{"compound": "chalcopyrite BeSiN2", "system": "Be-on-Si antisite", "method": "DD-RSH-CAM", "trap level E_t − E_v (+1/0) [eV]": 1.52, "trap depth E_c − E_t (+1/0) [eV]": 4.29, "trap level E_t − E_v (0/−1) [eV]": 1.98, "trap depth E_c − E_t (0/−1) [eV]": 3.82}
{"compound": "monoclinic YAgSi", "space_group": "P21/m, No. 11", "method": "DFT-r2SCAN", "Ag–Si nearest-neighbor distance [Å]": 2.64, "Y–Si nearest-neighbor distance [Å]": 2.92}
{"compound": "perovskite MnVO3", "method": "DFT-HSE06", "calculated band-gap energy [eV]": 1.53}
{"compound": "triclinic C24H16HgMn2N4S6Sb2", "space_group": "P-1, No. 2", "method": "r2SCAN+rVV10", "5d-projected electron count per Hg site in the occupied bands": 9.9, "VBM-referenced center of mass of the occupied Hg 5d partial DOS [eV]": -7.03, "2p-projected electron count per C site in the occupied bands": 2.6, "VBM-referenced center of mass of the occupied C 2p partial DOS [eV]": -6.38, "5s-projected electron count per Sb site in the occupied bands": 1.8, "VBM-referenced center of mass of the occupied Sb 5s partial DOS [eV]": -8.82}
{"compound": "Ti2ZnGa", "space_group": "I4/mmm", "method": "DFT-HSE06", "calculated band-gap energy [eV]": 0.00}
{"compound": "Mg2BiO4", "space_group": "I41/amd", "system": "neutral C interstitial, 28-atom cell, from the pure elements", "method": "r2SCAN+SOC", "remark": "doubtful: it includes the strain energy of another functional's geometry", "defect formation enthalpy ΔH_f [eV]": 0.01}
{"compound": "cubic ordered Cd0.25Zn0.75S", "space_group": "P-43m, No. 215", "system": "at 600 K", "method": "DFT-r2SCAN", "wavenumber below which modes carry 50% of the heat in a polycrystal with 100 nm grains [1/cm]": 53, "wavenumber below which modes carry 90% of the heat in a polycrystal with 100 nm grains [1/cm]": 130}
{"compound": "tetragonal Ti2PdCu2", "space_group": "P4/nmm, No. 129", "system": "(110) surface plane, 4.5 Å film", "method": "HSEsol", "work function Φ [eV]": 4.29}
{"compound": "In3GaN4", "space_group": "Cm", "system": "Ga 2p core level, reference: gallium, in space group 64", "method": "DFT-r2SCAN", "BE relative to the VBM [eV]": 1115.77, "ΔBE [eV]": -0.63, "ΔBE (initial-state contribution) [eV]": -1.91, "core-hole screening contribution to the binding energy shift [eV]": 1.28}
{"compound": "monoclinic Mg2Pt2Ge", "space_group": "C2/c, No. 15", "method": "DFT-r2SCAN", "modulus of elasticity in shear [GPa]": 35.7, "Young's modulus (Y) [GPa]": 95.5, "Poisson's ratio σ": 0.34, "ρ_calc [g/cm3]": 9.73, "bulk modulus B [GPa]": 91.6, "universal anisotropy index A^U": 1.4}
{"compound": "cubic Rb4NaPu3O12", "space_group": "Im-3m, No. 229", "method": "DFT-r2SCAN", "Pu–O nearest-neighbor distance [Å]": 1.85, "Na–O nearest-neighbor distance [Å]": 2.46, "Rb–O nearest-neighbor distance [Å]": 3.05}
{"compound": "monoclinic NaLiPuCl5", "space_group": "C2/c, No. 15", "method": "r2SCAN+rVV10 shifted to the HSE06 gap", "long-wavelength refractive index": 1.63, "electronic part of the relative permittivity (ε_el)": 2.67, "589 nm refractive index": 1.65, "zero-frequency electronic birefringence Δn(0)": 0.014, "double refraction for 589 nm light": 0.011, "Abbe coefficient": 44}